Calculated properties

GGA-PBEsol run on ordered K0.5Na0.5HO in Pm finished: mean distance from K to its 15 nearest neighbours = 2.918 Å